Computed values

Within DFT (PBE), zinc metasilicate (ZnSiO₃) (R32) is found to have a cell volume V (hexagonal axes, Z = 6) of 275.9 Å³.
sodium iron oxide (NaFe₃O₅) (F23) was studied in r²SCAN+U, where its unit cell volume (144 atoms) equals 2035 Å³.
NbVAl2 (P4/mmm) was studied in r2SCAN meta-GGA, where its cell volume (Z = 1) equals 62.28 Å³.
the Hf-Ir-Pt compound HfIrPt₂ (R-3m) was studied in r2SCAN meta-GGA, where its unit cell volume (hexagonal axes, Z = 9) equals 569.2 Å³.
Mg2 S1 Se1 (R-3m) was studied in PET-OMat-S (machine-learned potential), where its conventional cell volume (hexagonal axes) equals 232.0 Å³ and its number of atoms in the cell equals 12.
omeiite (OsAs₂) was studied in r²SCANh, where its unit cell volume (6 atoms) equals 101.2 Å³ and its volume per atom equals 16.87 Å³.
Within r²SCAN+D3(BJ), wakefieldite (yttrium orthovanadate) is found to have a volume of the unit cell (24 atoms) of 316.7 Å³.
Within PET-OMat-S (machine-learned potential), the Pd-Cd-Cu compound Pd₂Cd₅Cu (Cmmm) (remark: doubtful: it relaxed to a cell whose proportions differ from the given one's by over 8%) is found to have a volume of the conventional unit cell (Z = 2) of 291.3 Å³.
CsNaWO4 (I-4) was studied in r2SCAN meta-GGA, where its unit cell volume (Z = 2) equals 315.1 Å³.
C1 Li1 N1 O1 (Cmcm) was studied in HSE06+D3(BJ), where its cell volume equals 168.4 Å³ and its number of formula units Z equals 4.
Within PET-OMat-S (machine-learned potential), As2 Ga5 P3 (Cm) is found to have a unit cell volume (20 atoms) of 439.9 Å³.
Cu4 Ge2 Pd1 Rh4 Zn7 (P4/mmm) was studied in r2SCAN meta-GGA, where its conventional cell volume equals 236.5 Å³, its number of atoms in the cell equals 18 and its volume per atom equals 13.14 Å³.
Cs2VF4 (I4/mmm) was studied in r²SCAN+U, where its conventional cell volume equals 268.8 Å³ and its number of atoms in the cell equals 14.
CdCl2-type nickel chloride was studied in B3LYP (remark: it relaxed far from the starting structure), where its unit cell volume (hexagonal axes) equals 280.0 Å³, its number of atoms in the cell equals 9 and its volume per atom equals 31.11 Å³.
CsCl-type ammonium chloride (P-43m) was studied in HSE06+D3, where its volume of the conventional unit cell (Z = 1) equals 55.26 Å³ and its volume per atom equals 9.210 Å³.
Within DFT (PBEsol), In1 Sb1 Te2 (R3m) is found to have a cell volume (hexagonal axes, Z = 3) of 374.2 Å³.